When Mo₅W₁₁ (Pm) is calculated with BEEF-vdW, the volume of the conventional unit cell is 257.1 Å³ and the number of formula units Z is 1.
We ran optB88-vdW on CoP₃ (Im3̄) and found that its cell volume V is 466.9 Å³ and its number of formula units Z is 8.
We ran r2SCAN meta-GGA on AlCTi₂ MAX phase (P6₃/mmc) and found that its volume of the conventional unit cell is 110.9 Å³ and its number of atoms in the cell is 8.
We ran HSE06 hybrid DFT on Cu₃TaTi₂ (Pmmm) (remark: doubtful: it relaxed to a cell whose proportions differ from the given one's by over 8%) and found that its unit cell volume (Z = 1) is 87.28 Å³.